tetragonal Zn2AuInTe4 (No. 121), temperature: 600, bands: hse06, carriers: holes, doping: 19 | AMSET without the carriers' screening of phonons (r2SCAN's bands fitted to HSE06's, with spin-orbit coupling) | Seebeck coefficient with 10¹⁹ holes per cm³ at 600 K by AMSET 347 μV/K | peak power factor with holes at 600 K by AMSET 17.3 μW/(cm K²) | peak power factor with holes at 600 K by AMSET along the best axis 17.8 μW/(cm K²) | ratio of the best axis's peak power factor with holes at 600 K by AMSET to the worst axis's at that doping 1.1 | peak figure of merit with holes at 600 K for an assumed lattice 0.65